Simulation summary

When Ca6ZnSi2 (space group Immm) is calculated with r2SCAN, the E_form is -0.34 eV per atom.